Formula & Symmetry & Functional & Result \\
\hline
Ti$_2$TcSi & Fm-3m & r²SCAN & volume of the unit cell (Z = 4) 231.7 Å³ \\
MnRhGe & P6$_3$/mmc & r²SCAN & volume of the unit cell (Z = 2) 86.34 Å³ \\
Li$_2$HfI$_6$ & R-3 & HSE06+D3 & volume of the unit cell (hexagonal axes) 944.0 Å³; number of atoms in the cell 27 \\
LuYS$_3$ & Pnma & r²SCAN & volume of the unit cell (20 atoms) 455.0 Å³ \\
Ag2Al2Se3S & C2 & r²SCAN & volume of the unit cell 378.8 Å³; number of atoms in the cell 16 \\
Cd$_2$PbS$_2$Te & I-4m2 & LDA & volume of the unit cell 357.4 Å³; number of atoms in the cell 12 \\
ordered AlSn$_{0.5}$Ge$_{0.5}$Se$_{1.5}$S$_{0.5}$ & Cm & LDA & volume of the unit cell (16 atoms) 362.3 Å³ \\
TbSeBr & Pmmn & r2SCAN+rVV10 & volume of the unit cell (6 atoms) 184.6 Å³ \\
SiICl$_2$ & P-1 & rev-vdW-DF2 & volume of the unit cell 264.6 Å³; number of formula units Z 2; volume per atom 33.07 Å³ \\
SrZnO$_2$ & R-3m & SG4 & volume of the unit cell (hexagonal axes, 12 atoms) 224.2 Å³; volume per atom 18.68 Å³ \\
ordered Ga$_{0.5}$Al$_{0.5}$P$_{0.25}$Sb$_{0.75}$ & Pm & PBE+D3 & volume of the unit cell (8 atoms) 218.3 Å³ \\
Fe & Fm-3m & PET-OMat-S (machine-learned potential) & volume of the unit cell 41.32 Å³; number of atoms in the cell 4 \\
Rb$_2$LiBaCl$_5$ & Cmc2$_1$ & r2SCAN+rVV10 & volume of the unit cell (36 atoms) 989.6 Å³ \\
La$_3$ReO$_8$ & Cmcm & PBEsol & volume of the unit cell 660.4 Å³; number of formula units Z 4 \\
Cu$_2$HfP$_2$ & P-3m1 & PET-OMAD-S (machine-learned potential) & volume of the unit cell (Z = 1) 74.30 Å³; volume per atom 14.86 Å³ \\
Ta$_3$TiW$_2$Pt$_2$ & I4mm & mBEEF & volume of the unit cell (Z = 2) 255.8 Å³; volume per atom 15.99 Å³ \\